First-principles data

r²SCAN run on BaFe2Si2 [No. 139] finished: unit-cell volume (10 atoms) = 190.9 Å³